Q: What does DFT (r2SCAN) give for Ba2SrPb2O7 in Cmc21, orthorhombic?
A: The unit-cell volume (48 atoms) is 794.9 Å³.

Q: What does DFT (r2SCAN) give for La2Ni2Sb in P4/mbm, tetragonal?
A: The cell volume (10 atoms) is 223.5 Å³.

Q: What does mBEEF give for delta-tungsten mononitride?
A: The cell volume V (2 atoms) is 20.01 Å³.

Q: What does MACE-MPA-0 (machine-learned potential) give for CaAl2Si2 in P-3m1, trigonal?
A: The cell volume V (Z = 1) is 104.8 Å³ and the volume per atom is 20.97 Å³.